| compound | symmetry | functional | result |
|---|---|---|---|
| silver gallium tin selenide (AgGaSnSe4) | I-4 | r2SCAN+rVV10 | volume of the unit cell 370.7 Å³; number of formula units Z 2 |
| trigonal FePO4 | - | r2SCAN+U | cell volume (18 atoms) 249.1 Å³ |
| SnIn3Sr3Ge2H3 | R3 | AM05 | volume of the conventional unit cell (hexagonal axes, Z = 3) 800.6 Å³ |
| ZnAu2Al | Cm | DFT (PBEsol) | volume of the conventional unit cell 126.6 Å³; number of formula units Z 2 |